Crystal & Space group & Method & Remark & Total magnetic moment [μB/formula unit] \\
\hline
Ti3Re4Ni2 & No. 139 & r2SCAN & - & 0.00 \\
MnPt4Co5 & P4/m & PBEsol & doubtful; another spin order may be lower & 13.34 \\
cubic SrSnO3 & Pm-3m & r2SCAN & - & 0.00 \\
Sm2HfN3 & No. 15 & r2SCAN & 4f moments left out & 0.00 \\
Hf2BAs & No. 194 & r2SCAN & - & 0.00 \\
Mg3Co4Ge3 & Cm & r2SCAN & the magnetic order is undecided & 0.6 \\
LuMg2SbO6 & No. 146 & r2SCAN & - & 0.00 \\
Ti2O3F2 & No. 65 & r2SCAN & - & 0.00 \\
Yb2O2(CN2) & No. 164 & r2SCAN & the magnetic order is undecided & 2.00 \\
K2PdBrF3 & Amm2 & r²SCAN+rVV10 & - & 0.00 \\
Ru2MnGe & No. 225 & HSEsol & in its own antiferromagnetic order & 0.00 \\
Ga12Al11ReN24 & No. 146 & r2SCAN & - & 0.00 \\